crystal	space group	system	theory	remark	result	measured
monoclinic Fe2Pd5Pt2	C2/m	-	hybrid DFT (HSE06)	-	calculated E_gap 0.00 eV	-
orthorhombic KAgNpS3	Cmcm	T = 300 K	DFT (r2SCAN)	-	phonon frequency below which 50% of the heat is carried 37 cm-1; phonon frequency below which 90% of the heat is carried 95 cm-1	-
orthorhombic Sr2MoO4	Pbca	-	r2SCAN+U shifted to the HSE06 gap	-	calculated offset of the absorption onset above the band gap 0.73 eV; photon energy at which the direct absorption coefficient reaches 10 μm⁻¹ 2.76 eV; α at 589 nm (direct transitions only) 0.16 per μm; maximum theoretical PV efficiency for a 0.5-micrometer-thick absorber (direct absorption only) 7.0 %	-
monoclinic InSnS2Br	P21/m	-	r2SCAN+rVV10	-	mean Bader basin volume V_Bader of In 17.1 Å³; mean Bader basin volume V_Bader of Sn 28.1 Å³; mean Bader basin volume V_Bader of S 27.7 Å³; mean Bader basin volume V_Bader of Br 37.9 Å³	-
Fm-3m Cs2GeF6(110) on P21/c As2Se3(010)	-	-	r2SCAN+rVV10 with HSE06 band edges	-	hole barrier from Cs2GeF6 into As2Se3 -4.56 eV; electron barrier from As2Se3 into Cs2GeF6 2.26 eV	-
monoclinic Fe3CoPt6	P21/m	-	DFT (r2SCAN)	-	Co-projected spin moment magnitude from a calculation with spin-orbit coupling 2.22 μ_B; Pt-projected spin moment magnitude from a calculation with spin-orbit coupling 0.42 μ_B; spin contribution to the total magnetic moment with SOC 14.35 μB per formula unit	-
Co2AlGe2	P-3m1	-	vdW-DF2	-	density of states within about 0.2 eV of the Fermi energy 0.401 states/eV per atom; G_VRH 44.53 GPa; modulus of elasticity (Hill average) 116.7 GPa; c11 148.3 GPa; c12 63.67 GPa; c13 74.33 GPa	-
AlN	-	-	DFT (r2SCAN)	-	average static dielectric constant 8.1; average polar optical phonon (POP) energy 114 meV; mean energy of the phonon modes ⟨E_ph⟩ 66 meV	static permittivity 8.8 (298 K)
monoclinic CaTe3O8	C2/c	-	DFT (r2SCAN)	without LO-TO splitting	highest Γ-point phonon frequency 752 cm-1	-
bilayer with InSe on top of WSe2	-	-	r2SCAN+rVV10	-	E_b 14.25 meV/Å²; interlayer distance d 3.533 Å; interface dipole Δ 0.043 eV	-
tetragonal NaZn2GaO4	I-42m	-	r2SCAN shifted to the HSE06 gap	-	refractive index in the long-wavelength limit 1.81; optical dielectric constant 3.28; n(589 nm) 1.86; birefringence in the long-wavelength limit 0.005; refractive-index anisotropy at 589 nm 0.002; constringence 21	-
Ba2RhIr3O12	C2	-	hybrid DFT (HSE06)	-	largest sphere-integrated Ir moment magnitude 0.72 μ_B; largest sphere-integrated Rh moment magnitude 0.54 μ_B; largest sphere-integrated O moment magnitude 0.22 μ_B	-
roquesite (CuInS2)	-	under biaxial strain of +3% in the (001) plane	DFT-PBEsol	-	lowest Γ-point phonon frequency excluding acoustic modes (imaginary reported as negative) 72.16 cm-1; orientation-averaged phonon thermal conductivity at 300 K 10.03 W/(m·K); basal-plane (⊥ c) lattice thermal conductivity at T = 300 K 10.36 W/(m·K); c-axis phonon thermal conductivity κ_ph at T = 300 K 9.370 W/(m·K); average κ_L at 300 K (isotopically pure) 10.09 W/(m·K)	unstrained CuInS2 (chalcopyrite, I-42d): thermal conductivity 0.037 W/(cm K), or 3.7 W/(m K)
cubic ordered Zr0.5Ti0.5Zn2	F-43m	under biaxial strain of +2.25% in the (001) plane, other dimensions fixed	PET-OMat-S (machine-learned potential)	without LO-TO splitting	highest Γ-point phonon frequency 266 cm-1	-
RbBiCu2F8	I422	-	r2SCAN+U	-	Cu-projected spin moment magnitude from a calculation with spin-orbit coupling 0.78 μ_B	-
orthorhombic Ag3Te2Se	Immm	-	DFT (r2SCAN)	-	ω_p 6.09 eV; rms band velocity at the Fermi level 7.78 ×10⁵ m/s; interconnect figure of merit ρλ 10.7 ×10⁻¹⁶ Ω m²; ω_p,min 5.59 eV; maximum plasma frequency 6.53 eV; electrical resistivity times electron mean free path (ρ·λ) for transport along the best axis 9.31 ×10⁻¹⁶ Ω m²	-
tetragonal Y2ScAgN	P4/mmm	-	DFT (r2SCAN)	-	real dielectric function ε_1(633 nm) 6.3; ε_2 at 633 nm 8.9	-
cubic IrTe3	Im-3	-	r2SCAN+rVV10	-	ρ_calc 8.59 g/cm3; energy relative to competing phases 265 meV per atom; atomization energy per atom 3.80 eV per atom; total density of states (TDOS) at E_F 0.66 per eV per atom	IrTe3 (phase not stated): density 9.5 g/cm³ (298 K)
hexagonal ordered LiBaSb0.5As0.5	P-6m2	As_Sb, optimal growth conditions for forming the defect	r2SCAN+rVV10 with HSE06 band edges	Its formation energy is below zero at every Fermi level, so either the crystal takes up this defect in bulk, or a competing phase that would limit it isn't listed	formation energy ΔE_f with the Fermi level at the center of the bandgap -0.24 eV	-
cubic DyRh3C	Pm-3m	-	r2SCAN + SOC	The undoped crystal's own electrons and holes change the coefficient by 10 μV/K or more up to 10²⁰ per cm³ at 300 K, up to 10²⁰ at 600 K and up to 10²¹ at 900 K, and the second set's often at heavier doping and lower temperature too. Those values, of which some even have their sign reversed, hang on the overlap, and on giving electrons and holes the same relaxation time. r2SCAN can close a real gap. In the DFT code and without spin-orbit coupling, HSE06 gives these bands no gap	intrinsic carrier concentration n_i at T = 300 K 6.9e+20 per cm³; intrinsic carrier concentration n_i at T = 600 K 7.2e+20 per cm³; intrinsic carrier concentration n_i at T = 900 K 8.6e+20 per cm³	-
orthorhombic Sc4InSnN	Cmcm	-	DFT (r2SCAN)	-	solar absorptivity of the opaque material 50 %; light transmittance τ_v of a 10 nm layer 32 %; hyperbolic bandwidth 0.00 eV; average interband ε₂ between 800 and 2500 nm 25	-
orthorhombic SrAl2SiO3N2	P212121	-	DFT (r2SCAN)	-	average Sr Bader charge 1.64 e; average Al Bader charge 2.53 e; average Si Bader charge 3.22 e; average O Bader charge -1.70 e; average N Bader charge -2.42 e	-
orthorhombic ordered Mg0.2Cd0.4Hg0.4S	Imm2	-	DFT-PBEsol	-	bulk modulus B 60 GPa	-
cubic TiC(100)/hexagonal ZrB2(10-11) interface	-	-	r2SCAN+rVV10	-	W_sep 2.89 J m-2; shortest nearest-neighbour distance across the interface 1.63 Å; contact potential difference 0.40 eV	-
cubic CaLaRh4	F-43m	-	DFT (r2SCAN)	-	elastic tensor component C11 190 GPa; elastic tensor component C12 116 GPa; elastic tensor component C44 58.0 GPa	-
hexagonal MoRhIr6	P-6m2	-	DFT (r2SCAN)	-	lightness in the CIE L*a*b* color space 84; CIELAB a* 0.00; b* 0.00; chroma C* 0.00	-
AgGa2AsSe2	I-4m2	Sn substituting for Ga, 1 in 10	hybrid DFT (HSE06)	doubtful: a hybrid seldom loses a moment, so this one has probably kept a false state from its start	calculated largest eigenvalue gap in the neighborhood of the Fermi level 0.647 eV; calculated HOMO-LUMO energy gap ΔE_HL 0.000 eV; total magnetic moment per cell 0.000 μ_B; highest spin moment of any atom 0.000 μ_B	-
tetragonal ordered LiAl0.5In0.5Se2	I-4	-	r2SCAN+D4	-	ΔE_f -1.15 eV per atom	-
tetragonal NiIr2	I4/mmm	-	DFT (r2SCAN)	-	V_zz(Ni) 3.19 ×10²¹ V/m²; electric field gradient asymmetry η at the nickel nucleus 0.00; abs(C_Q) for Ni 12.5 MHz; position of the highest-frequency peak in the nickel NQR spectrum 6.25 MHz	-
orthorhombic LiCaSb	Pnma	-	DFT (r2SCAN)	-	elastic tensor component C44 39.2 GPa; elastic tensor component C55 27.1 GPa; elastic tensor component C66 33.7 GPa	-
monoclinic HgH2F3	P21/m	-	hybrid DFT (HSE06)	-	calculated E_g^SOC 0.00 eV	-
PmCoH6	R-3m	-	DFT (r2SCAN)	-	volume per atom 7.8 Å³/atom	-